## (N2H6)(C2O2N8) in P-1
r²SCAN+rVV10 results
ΔE_hull: 458 meV per atom
atomisation energy per atom: 4.12 eV per atom
ρ: 1.97 g/cm³

## SrH2BrF8 in P-1
r²SCAN results
ΔE_hull: 95 meV per atom
atomisation energy per atom: 3.18 eV per atom
ρ: 3.31 g/cm³

## RbBiSnS3 (rubidium bismuth tin sulfide) in P21/m
r²SCAN+rVV10 results
ΔE_hull: 34 meV per atom
atomisation energy per atom: 3.44 eV per atom
ρ: 4.81 g/cm³
spin-orbit-corrected formation energy per atom: -0.702 eV per atom

## Cs2MgTe2 (cesium magnesium telluride) in Ibam
r²SCAN+rVV10 results
ΔE_hull: 0.0 meV per atom
atomisation energy per atom: 2.97 eV per atom
ρ: 4.10 g/cm³
spin-orbit-corrected formation energy per atom: -1.284 eV per atom

## Cl1 I1 Nb2 S2 in Imm2
r²SCAN results
ΔE_hull: 33 meV per atom
atomisation energy per atom: 4.79 eV per atom
ρ: 4.86 g/cm³
spin-orbit-corrected formation energy per atom: -1.227 eV per atom

## Ge2 K1 Te4 in Cm
r²SCAN+rVV10 results
ΔE_hull: 20 meV per atom
atomisation energy per atom: 3.07 eV per atom
ρ: 4.62 g/cm³
spin-orbit-corrected formation energy per atom: -0.341 eV per atom

## Ni2Sc2O7 (nickel scandium oxide) in Fd-3m
r²SCAN results
ΔE_hull: 0.0 meV per atom
atomisation energy per atom: 5.66 eV per atom
ρ: 5.03 g/cm³

## Ba1 F1 La1 Se2 in P4/nmm
r²SCAN+rVV10 results
ΔE_hull: 115 meV per atom
atomisation energy per atom: 5.42 eV per atom
ρ: 5.36 g/cm³